Computed values

revTPSS run on Sr-Mn-Al compound SrMn2Al9 (space group P6/mmm) finished: density of electronic states g(E) within roughly 0.4 eV on either side of the Fermi level = 0.438 states/eV per atom, spin polarization ratio near the Fermi energy = -32.03 %, max. atomic spin moment m_s = 1.527 Bohr magnetons
GGA-PBEsol run on Sc-Zn-Cu-Sn compound Sc4Zn3CuSn4 (space group Imm2) finished: density of electronic states g(E) within roughly 0.4 eV on either side of the Fermi level = 0.430 states/eV per atom
BEEF-vdW run on Sr3LaTa2Fe2O12 (space group P1), spins ferromagnetic finished: density of electronic states g(E) within roughly 0.4 eV on either side of the Fermi level = 0.267 states/eV per atom, spin polarization ratio near the Fermi energy = -99.80 %, max. atomic spin moment m_s = 3.822 Bohr magnetons
HSE12 run on La-In-Ag-Zn compound La6InAgZn4 (space group I4/mmm), -1.2% uniaxial strain along [001] finished: density of electronic states g(E) within roughly 0.4 eV on either side of the Fermi level = 0.747 states/eV per atom